TaW8 (I4/mmm), (101) surface | r²SCAN+rVV10 | surface energy σ: 4.41 J/m^2
K2MgS2 (110) surface (Ibam, no. 72) | r2SCAN meta-GGA | surface energy σ: 0.34 J/m^2
Y3Ir (Pnma), (100) surface, 7.2 Å film | DFT (PBEsol) | surface energy σ: 1.33 J/m^2
In4Te9Zn3 (20-1) surface (C2, no. 5) | r²SCAN+rVV10 | surface energy σ: 0.44 J/m^2
RuSc3Si3 (001) surface (Pnma, no. 62), terminated by Si over Sc | r2SCAN meta-GGA | surface energy σ: 1.48 J/m^2
AsCl3 (arsenic(III) chloride) (P212121, no. 19), (011) slab | r²SCAN+rVV10 | surface energy σ: 0.11 J/m^2
Ni3PdSi4 (001) surface (P21/m, no. 11), terminated by Si over Ni | r2SCAN meta-GGA | surface energy σ: 1.68 J/m^2
LiSb2 (111) surface (Fm-3m, no. 225) | r²SCAN+rVV10 (remark: perhaps lowered by a distortion) | surface energy σ: 0.44 J/m^2
YCoAl (Imma), (101) surface | r2SCAN meta-GGA | surface energy σ: 1.34 J/m^2
Ga2O5Sr2 (010) surface (Pbca, no. 61) | r²SCAN+rVV10 | surface energy σ: 1.43 J/m^2
Ti3Mo2 (R-3m), (0001) surface, 18.3 Å film | MACE-MPA-0 (machine-learned potential) | surface energy σ: 2.11 J/m^2
alpha-manganese arsenide (10-12) surface (P63/mmc, no. 194), terminated by As over 2 Mn | r2SCAN meta-GGA | surface energy σ: 0.83 J/m^2